DFT results

Task: estimate the PET-OMat-S (machine-learned potential) result for a neutral Zr vacancy (site 1 of 2) in HfZr3N4 (space group P-6m2) (32-atom cell, from the pure elements).
Answer: defect formation energy 4.1 eV

Q: What does r2SCAN give for a neutral O vacancy in BaZrO3 (space group R-3) (O-rich)?
A: The defect formation energy is 6.6 eV.

Task: estimate the r2SCAN+rVV10 result for a neutral Se vacancy in CsTaMoSe2S2 (space group Pmm2) (Se-rich).
Answer: defect formation energy 3.1 eV

Q: What does PET-OMat-S (machine-learned potential) give for a neutral Sb-on-In antisite defect (Sb_In) (next to 4 Sb) in In₃Al₄As₄Sb₃ (space group P1, No. 1) (42-atom cell, from the pure elements)?
A: The defect formation energy is 1.1 eV.

Task: estimate the r2SCAN+rVV10 result for a neutral Ag vacancy in Ag2HgSnS4 (space group I-42m) (Ag-rich).
Answer: defect formation energy 0.8 eV

Task: estimate the PET-OMat-S (machine-learned potential) result for a neutral Fe vacancy in LaFe4Al8 (space group I4/mmm) (26-atom cell, from the pure elements).
Answer: defect formation energy 1.8 eV

Q: What does r2SCAN give for the neutral Zn vacancy (V_Zn) in RbKZnGe (space group Amm2, No. 38) (32-atom cell, from the pure elements)?
A: The defect formation energy is 1.6 eV.

Q: What does MACE-MPA-0 (machine-learned potential) give for a neutral W interstitial (Wᵢ) in ordered WS₀.₅Se₁.₅ (space group Imm2, No. 44) (24-atom cell, from the pure elements) (remark: doubtful: it includes the strain energy of another functional's geometry)?
A: The defect formation energy is 3.6 eV.

Q: What does HSE06 give for the neutral S vacancy (V_S) (site 2 of 4) in Sn₄GeS₄Se (space group Cm, No. 8) (30-atom cell, from the pure elements) (remark: doubtful: it includes the strain energy of another functional's geometry)?
A: The defect formation energy is 1.6 eV.

Task: estimate the SCAN result for the neutral O vacancy (V_O) in CsO₄Br (space group I4₁/amd, No. 141) (24-atom cell, from the pure elements) (remark: doubtful: it includes the strain energy of another functional's geometry).
Answer: defect formation energy -0.5 eV

Task: estimate the r2SCAN result for the neutral Nb vacancy (V_Nb) in Mg₃Nb₂O₈ (space group Cmce, No. 64) (Nb-rich).
Answer: defect formation energy 14.0 eV

Q: What does r2SCAN give for a neutral interstitial B atom (Bᵢ) in SiO₂ (space group P1, No. 1) (24-atom cell, Si-rich)?
A: The defect formation energy is 3.5 eV.